DFT results

Task: estimate the r2SCAN + SOC result for n-type conduction in stannum indium sulfide (In$_{4}$SnS$_{8}$) [R3m, rhombohedral] (remark: The undoped crystal's own electrons and holes change the coefficient by 10 μV/K or more up to 10¹⁸ per cm³ at 900 K, and the second set's often at heavier doping and lower temperature too. Those values hang on the gap, and on giving electrons and holes the same relaxation time. r2SCAN usually makes a gap too narrow. HSE06 gives these bands a gap of 1.26 eV).
Answer: peak thermoelectric power factor per relaxation time at room temperature 1.6 ×10¹⁰ W/(m K² s), peak thermoelectric power factor per relaxation time at 600 K 4.3 ×10¹⁰ W/(m K² s) and peak thermoelectric power factor per relaxation time at 900 K 7.7 ×10¹⁰ W/(m K² s)

Task: estimate the PET-OMat-S (machine-learned potential) result for AgPdF$_{4}$ [C2/m, monoclinic].
Answer: lowest ω$_{opt}$(Γ) (< 0 if imaginary) 70.11 1/cm